Computed values

crystal  space group  case  method  result
lanthanum niobium iridium germanide (La₂NbIr₄Ge₃)  P4̄m2, no. 115  -  r2SCAN  convex hull distance ΔE_hull 15 meV atom⁻¹; cohesive energy (E_coh) 6.29 eV/atom; total density of states (TDOS) at EF 0.73 per eV per atom; bare electronic specific heat coefficient γ 17.2 mJ/(mol K²); density ρ 11.83 g/cm3; ΔEf with SOC -0.839 eV/atom
cesium phosphide (Cs₃P₂)  C2/c, no. 15  -  r2SCAN+rVV10  convex hull distance ΔE_hull 0.0 meV atom⁻¹; cohesive energy (E_coh) 2.41 eV/atom; total density of states (TDOS) at EF 0.41 per eV per atom; bare electronic specific heat coefficient γ 4.80 mJ/(mol K²); density ρ 4.10 g/cm3
calcium tantalum titanium oxide (Ca₂TaTiO₆)  R3, no. 146  -  PBEsol+DMFT  electronic specific-heat coefficient γ 12.59 mJ/(mol K²)
silver iron tin selenide (AgFeSnSe₄)  Imma, no. 74  -  PBEsol+DMFT  electronic specific-heat coefficient γ 31.668 mJ/(mol K²)
TiZnSn  P63/mmc  on the lattice of TiZnAl  PBEsol+DMFT  electronic specific-heat coefficient γ 13.173 mJ/(mol K²)
potassium gadolinium copper selenide (KGd₂CuSe₄)  Cmcm, no. 63  -  r2SCAN+rVV10  phonon contribution to the entropy (T = 50 K) 44.0 J/(mol K); phonon contribution to the entropy (T = 100 K) 126.4 J/(mol K); phonon contribution to the entropy (T = 200 K) 244.8 J/(mol K); phonon contribution to the entropy (T = 298 K) 320.0 J/(mol K); phonon contribution to the entropy (T = 600 K) 457.6 J/(mol K); phonon contribution to the entropy (T = 1000 K) 558.4 J/(mol K)
YPtZn  P-62m  -  r2SCAN  convex hull distance ΔE_hull 14 meV atom⁻¹; cohesive energy (E_coh) 4.78 eV/atom; total density of states (TDOS) at EF 0.77 per eV per atom; bare electronic specific heat coefficient γ 5.46 mJ/(mol K²); density ρ 9.92 g/cm3; ΔEf with SOC -1.007 eV/atom
cesium scandium hafnium telluride (Cs₃Sc₂HfTe₆)  C2/m, no. 12  -  r2SCAN+rVV10  convex hull distance ΔE_hull 27 meV atom⁻¹; cohesive energy (E_coh) 4.04 eV/atom; total density of states (TDOS) at EF 0.43 per eV per atom; bare electronic specific heat coefficient γ 12.1 mJ/(mol K²); density ρ 5.70 g/cm3; ΔEf with SOC -1.332 eV/atom
Sr-Co-Ga compound SrCo₂Ga₂  P4/nmm, no. 129  -  PBEsol+DMFT  electronic specific-heat coefficient γ 9.370 mJ/(mol K²)
Ti3Co  Immm  -  PBEsol+DMFT  electronic specific-heat coefficient γ 14.296 mJ/(mol K²)
Nb-In compound NbIn₂  P4/mmm, no. 123  -  r2SCAN  convex hull distance ΔE_hull 37 meV atom⁻¹; cohesive energy (E_coh) 3.84 eV/atom; total density of states (TDOS) at EF 0.33 per eV per atom; bare electronic specific heat coefficient γ 2.34 mJ/(mol K²); density ρ 8.26 g/cm3
1T-palladium diselenide (PdSe2)  -  -  PBEsol+DMFT  electronic specific-heat coefficient γ 3.036 mJ/(mol K²)